First-principles data

According to DFT-r2SCAN, FeCo4Ge (space group C2/m, monoclinic) has a volume of the conventional unit cell (12 atoms) of 137.8 Å³. At the r²SCAN+rVV10 level, VS2 (space group P-3m1) shows a volume of the conventional unit cell of 51.30 Å³ and a number of atoms in the cell of 3. At the PET-MAD-S 1.6 (machine-learned potential) level, SbGa4AlN6 (space group P3m1) shows a volume of the conventional unit cell (Z = 1) of 146.8 Å³ and a volume per atom of 12.24 Å³. According to PET-OMat-S (machine-learned potential), MnRu5 (space group Amm2, orthorhombic) has a volume of the conventional unit cell of 160.2 Å³ and a number of formula units Z of 2. At the optB88-vdW level, InGaAlAs3 (space group P3m1, trigonal) shows a volume of the conventional unit cell of 154.8 Å³ and a number of formula units Z of 1. According to r²SCAN+rVV10, Zr3CO4 (space group P-3m1, trigonal) has a volume of the conventional unit cell of 829.4 Å³ and a number of formula units Z of 9. According to r²SCAN+D3(BJ), Ga7AlTe2Se6 (space group P3m1, trigonal) has a volume of the conventional unit cell of 414.8 Å³, a number of formula units Z of 1 and a volume per atom of 25.93 Å³. According to DFT-PBEsol, NaLi2Sb (space group Fm-3m, cubic) has a volume of the conventional unit cell (16 atoms) of 310.0 Å³. At the MACE-MPA-0 (machine-learned potential) level, Zr4Ir4Fe3Co (space group P2/m, monoclinic) shows a volume of the conventional unit cell of 190.0 Å³ and a number of formula units Z of 1. At the rev-vdW-DF2 level, MoTeSe (space group C2/m, monoclinic) shows a volume of the conventional unit cell (Z = 8) of 554.8 Å³. According to DFT-r2SCAN, Rb3Na2ZnF9 (space group P-3m1) has a volume of the conventional unit cell of 230.7 Å³ and a number of atoms in the cell of 15. According to PET-OMAD-S (machine-learned potential), MgGaP2C2 (space group Pmm2, orthorhombic) has a volume of the conventional unit cell (Z = 1) of 101.3 Å³. At the SevenNet-l3i5+D3(BJ) (machine-learned potential) level, BeP2 (space group P21/c) shows a volume of the conventional unit cell of 374.8 Å³ and a number of atoms in the cell of 24. According to DFT-PBEsol, Al5P2As2Sb (space group R3m) has a volume of the conventional unit cell (hexagonal axes) of 690.1 Å³ and a number of formula units Z of 3. At the DFT-r2SCAN level, SrCoAs2 (space group Cmcm, orthorhombic) shows a volume of the conventional unit cell (16 atoms) of 318.1 Å³. According to MACE-MPA-0 (machine-learned potential), LiFeAs2O7 (space group C2, monoclinic) has a volume of the conventional unit cell of 269.7 Å³, a number of formula units Z of 2 and a volume per atom of 12.26 Å³. At the DFT-r2SCAN level, PtTe2 (space group P-3m1, trigonal) shows a volume of the conventional unit cell (3 atoms) of 78.18 Å³ and a volume per atom of 26.06 Å³. According to HSEsol, Ag40SnSi7O32 (space group Cm) has a volume of the conventional unit cell (160 atoms) of 2232 Å³. At the PET-MAD-S 1.6 (machine-learned potential) level, Hf2TiVTa4Ge4 (space group Amm2) shows a volume of the conventional unit cell (24 atoms) of 417.1 Å³ and a volume per atom of 17.38 Å³. According to r²SCAN+U, Li4NiFe3(PO4)4 (space group Pm, monoclinic) has a volume of the conventional unit cell of 286.7 Å³ and a number of atoms in the cell of 28. At the DFT-HSE06 level, Ba2OS (space group R-3m, rhombohedral) shows a volume of the conventional unit cell (hexagonal axes) of 317.0 Å³, a number of formula units Z of 3 and a volume per atom of 26.42 Å³. According to SCAN, Y2Ga (space group I4/mmm) has a volume of the conventional unit cell of 157.9 Å³ and a number of formula units Z of 2. According to DFT-r2SCAN, MgCo6B6 (space group Cmmm) has a volume of the conventional unit cell of 222.0 Å³, a number of formula units Z of 2 and a volume per atom of 8.540 Å³. According to DFT-r2SCAN, Y3PdAg2 (space group P4/mmm) has a volume of the conventional unit cell (Z = 1) of 138.0 Å³ and a volume per atom of 22.99 Å³.